1. α-silver gallium oxide: r²SCAN (s11 + s12) at T = 0 K 3.14 1/TPa, 0 K compliance matrix element S13 -0.55 1/TPa, 0 K compliance matrix element S33 2.49 1/TPa
2. beta-molybdenum diboride [R-3m, #166]: r²SCAN (s11 + s12) at T = 0 K 1.62 1/TPa, 0 K compliance matrix element S13 -0.40 1/TPa, 0 K compliance matrix element S33 1.69 1/TPa
3. tetragonal B₂Fe₅Si [I4/mcm, #140]: r²SCAN (s11 + s12) at T = 0 K 2.69 1/TPa, 0 K compliance matrix element S13 -1.17 1/TPa, 0 K compliance matrix element S33 4.31 1/TPa
4. hexagonal ZrO [P-62m]: r²SCAN (s11 + s12) at T = 0 K 2.82 1/TPa, 0 K compliance matrix element S13 -1.06 1/TPa, 0 K compliance matrix element S33 3.49 1/TPa
5. orthorhombic GeMgN₄Sr₃ [Pnna, #52]: r²SCAN 0 K compliance matrix element S11 7.20 1/TPa, 0 K compliance matrix element S22 5.93 1/TPa, 0 K compliance matrix element S33 8.83 1/TPa, 0 K compliance matrix element S12 -1.39 1/TPa, 0 K compliance matrix element S13 -2.80 1/TPa, 0 K compliance matrix element S23 -0.31 1/TPa
6. Al₂C₃Ti₅ MAX phase: r²SCAN (s11 + s12) at T = 0 K 2.56 1/TPa, 0 K compliance matrix element S13 -0.55 1/TPa, 0 K compliance matrix element S33 3.58 1/TPa
7. tetragonal La₃N₆V₂ [I4/mmm, #139]: r²SCAN (s11 + s12) at T = 0 K 2.82 1/TPa, 0 K compliance matrix element S13 -0.87 1/TPa, 0 K compliance matrix element S33 4.14 1/TPa